Computed values

With PBEsol+DMFT at 600 K, we obtain for BaCu2O3 in No. 65 (double counting: following, kelvin: 600) a magnetic-ion contribution to the states at the poorer edge of that gap of 66 %.